Calculated properties

r2SCAN gives Ge3Mg2O6Zn in Pm, No. 6 (remark: doubtful: it includes the strain energy of another functional's geometry) a formation energy of -1.70 eV per atom.
r2SCAN gives Au2Ca3Pb3 in P-62m, No. 189 a formation energy of -0.66 eV per atom.
SCAN predicts that NiPtRuTa in Pmmm, No. 47 (remark: doubtful: it includes the strain energy of another functional's geometry) has a formation energy of -0.57 eV per atom.
r2SCAN+U gives the random-alloy phase of Co0.75Ni0.25TiO3 in R-3, No. 148 a formation energy of -2.50 eV per atom.
PBEsol predicts that CdGd3Mg2 in Cmmm, No. 65 has a formation energy of -0.18 eV per atom.
r2SCAN predicts that LaRh4Y3 in Cm, No. 8 has a formation energy of -0.80 eV per atom.
WC gives Sr2MgAs2 in Cmc21 a formation energy of -1.18 eV per atom.
HSE06 predicts that ZnAl2ZrN4 in Pm has a formation energy of -1.13 eV per atom.
PBEsol predicts that NiAg3O6 in Cmmm has a formation energy of -0.11 eV per atom.
PBEsol gives CrNi6Y in P4/mmm, No. 123 a formation energy of -0.10 eV per atom.
SevenNet-l3i5 (machine-learned potential) gives CCoFe2Y in P4/mmm, No. 123 a formation energy of -0.19 eV per atom.
r2SCAN gives Cs2Zr11Al3Sb2 in I4/mmm a formation energy of -0.37 eV per atom.
LDA gives Cd2MgS3 in Immm, No. 71 a formation energy of -0.92 eV per atom.
r2SCAN gives Au2Cu5Zn4 in C2/m, No. 12 a formation energy of -0.11 eV per atom.
r2SCAN gives F6NaRhZn in P-31c, No. 163 a formation energy of -2.36 eV per atom.
r2SCAN gives RuPd2NiSi4 in Pm a formation energy of -0.54 eV per atom.
LDA gives B3V in C2/m, No. 12 (remark: doubtful: it includes the strain energy of another functional's geometry) a formation energy of -0.59 eV per atom.
AM05 predicts that ScMnNi4 in F-43m (remark: doubtful: it includes the strain energy of another functional's geometry) has a formation energy of -0.26 eV per atom.
r2SCAN gives CoNiSi in Pnma, No. 62 a formation energy of -0.41 eV per atom.
r2SCAN+rVV10 predicts that ZnCO3·5H2O in P21/c, No. 14 has a formation energy of -1.20 eV per atom.
r2SCAN gives Ho5P12Ru19 in P-62m, No. 189 a formation energy of -0.95 eV per atom.
RPA@r2SCAN gives dilithium oxide (Li2O) in P42/mnm, No. 136 a formation energy of -1.97 eV per atom. In experiments on Li2O (antifluorite, Fm-3m), the formation enthalpy is -598.73 kJ/mol, or -2.0685 eV/atom (298 K).
r2SCAN+rVV10 gives Br6In2Ta in P-1, No. 2 a formation energy of -0.88 eV per atom.
r2SCAN gives BSc2 in P-6m2, No. 187 a formation energy of -0.43 eV per atom.
mBEEF gives AlCZr6 in R-3, No. 148 a formation energy of -0.32 eV per atom.
r2SCAN gives BaF11Ti2 in Ima2, No. 46 a formation energy of -3.48 eV per atom.
PET-OMat-S (machine-learned potential) gives HfInSe2 in R-3m a formation energy of -0.95 eV per atom.
HSE06 predicts that AuBi8Ni3 in R-3, No. 148 (remark: doubtful: it includes the strain energy of another functional's geometry) has a formation energy of -0.02 eV per atom.
r2SCAN predicts that As6CaO24Th4 in I-4m2, No. 119 has a formation energy of -2.47 eV per atom.
PBEsol gives La4Pd2Sn5 in C2/m a formation energy of -0.89 eV per atom.
r2SCAN gives Sr3In8Sn3 in Immm a formation energy of -0.38 eV per atom.
r2SCAN gives Al2CaO10Si3 in Cc, No. 9 a formation energy of -3.12 eV per atom.